LaIrAl11 [C2/m]; DFT-r2SCAN; energy above hull: 42 meV/atom; cohesive energy: 4.23 eV/atom; states at Fermi level: 0.37 per eV per atom; unenhanced Sommerfeld coefficient: 11.3 mJ/(mol K²); density: 4.68 g/cm³; formation energy with spin-orbit coupling: -0.339 eV/atom
tetragonal NbPd₉Bi₂ [P4/mmm]; DFT-r2SCAN; energy above hull: 35 meV/atom; cohesive energy: 4.27 eV/atom; states at Fermi level: 0.56 per eV per atom; unenhanced Sommerfeld coefficient: 15.8 mJ/(mol K²); density: 12.14 g/cm³; formation energy with spin-orbit coupling: -0.248 eV/atom
trigonal Ba₆NiPt [P3̄1c]; DFT-r2SCAN; energy above hull: 45 meV/atom; cohesive energy: 3.07 eV/atom; states at Fermi level: 0.66 per eV per atom; unenhanced Sommerfeld coefficient: 12.48 mJ/(mol K²); density: 4.57 g/cm³; formation energy with spin-orbit coupling: -0.231 eV/atom
monoclinic ordered CeHf₀.₅Zr₀.₅N₂ [P2/m]; DFT-r2SCAN; energy above hull: 0.0 meV/atom; cohesive energy: 6.76 eV/atom; states at Fermi level: 0.51 per eV per atom; unenhanced Sommerfeld coefficient: 4.80 mJ/(mol K²); density: 9.22 g/cm³; formation energy with spin-orbit coupling: -1.867 eV/atom